DFT results

Compound	Space group	Functional	Result
Ga2ScBN4	Cm	MACE-MPA-0 (machine-learned potential)	unit cell volume (Z = 2) 171.5 Å³
Sr2CaGaN3	P4/mmm	PET-OMat-S (machine-learned potential)	unit cell volume (7 atoms) 131.2 Å³; volume per atom 18.74 Å³